Computed values

[r2SCAN+U] K3Ca2UO6 in C2/m, at 600 K: phonon frequency below which 50% of the heat is carried for a grain size of 100 nm = 71 cm⁻¹, phonon frequency below which 90% of the heat is carried for a grain size of 100 nm = 408 cm⁻¹
[DFT-r2SCAN] orthorhombic Nb12Sn3Sb in Pmmm: Drude plasma energy ħΩ_p = 2.94 eV, rms electron group velocity at EF = 1.99 ×10⁵ m/s, resistivity–mean free path product (ρλ) = 13.4 ×10⁻¹⁶ Ω m², lowest plasma frequency ωp = 2.92 eV, largest principal value of ωp = 2.96 eV, ρλ product along the best axis = 13.2 ×10⁻¹⁶ Ω m²
[DFT-r2SCAN] monoclinic KAuH in C2/m: effective mass of holes at 33° to the c-axis = 0.35 m_0, hole mass mh at 13 degrees from [101] = 3.5 m_0, mh* along b = 4.9 m_0
[HSE06 + SOC] tetragonal Ca3ZnO4 in P4/mmm, conduction electrons: thermopower S with 1e+18 carriers/cm³ at 900 K = -520 μV K⁻¹, thermopower S with 1e+19 carriers/cm³ at 900 K = -324 μV K⁻¹, thermopower S with 1e+20 carriers/cm³ at 900 K = -145 μV K⁻¹
[GAM] CaAuO2 in Cmmm: B0 = 92 GPa
[DFT-PBEsol] monoclinic Ca2Ga3Si in Cm: DOS within ~0.2 eV of EF = 0.403 states/eV per atom, G_VRH = 32.47 GPa, aggregate Young's modulus Y (VRH) = 81.77 GPa, directionally averaged bare plasma frequency = 3.846 eV, direction-averaged ρλ = 18.67 10⁻¹⁶ Ω m², Voigt-Reuss-Hill Poisson ratio ν_VRH = 0.259
[DFT-r2SCAN] Ir2CuSn4 in R-3m: Drude plasma energy ħΩ_p = 5.49 eV, rms electron group velocity at EF = 7.89 ×10⁵ m/s, resistivity–mean free path product (ρλ) = 13.1 ×10⁻¹⁶ Ω m², lowest plasma frequency ωp = 3.71 eV, largest principal value of ωp = 6.19 eV, ρλ product along the best axis = 10.4 ×10⁻¹⁶ Ω m²
[DFT-r2SCAN] hexagonal GdAgSn in P63mc: enthalpy of formation = -0.64 eV/atom
[DFT-r2SCAN] orthorhombic Dy3ReO7 in C2221: a-axis electron effective mass = 1.4 m_0, b-axis electron effective mass = 15 m_0
[DFT-r2SCAN] triclinic CaBi6O4(PO4)4 (100) in P-1: r2SCAN molecular adsorption energy of H2 = -0.07 eV
[r2SCAN+rVV10] Ag2In2Se3S in C2 (remark: without LO-TO splitting): maximum zone-center phonon frequency (no LO-TO splitting) = 312 cm⁻¹
[rev-vdW-DF2] rhombohedral GeTiSe3 in R-3, 3 GPa: DOS within ~0.2 eV of EF = 0.530 states/eV per atom, highest spin magnetic moment among all atomic sites = 0.000 μB